Computed values

| formula | space group | functional | result |
|---|---|---|---|
| epsilon-TaN | No. 189 | PBEsol + SOC | ħω_p 3.2 eV; root-mean-square Fermi velocity 0.70 ×10⁶ m/s; spin-summed Fermi-level DOS 0.09 per eV per atom; EPC constant λ 0.12; transport EPC parameter 0.12; phonon energy at 50% of the integrated transport EPC strength λtr 23 meV |
| Sc6GaS5 | No. 12 | DFT-r2SCAN | Sc 3d electron count per atom (filled states) 1.9; DOS-weighted average of E − EF over occupied Sc 3d states -3.33 eV; Ga 4s electron count per atom (filled states) 1.3; DOS-weighted average of E − EF over occupied Ga 4s states -6.64 eV; Ga 4p electron count per atom (filled states) 2.7; DOS-weighted average of E − EF over occupied Ga 4p states -1.76 eV |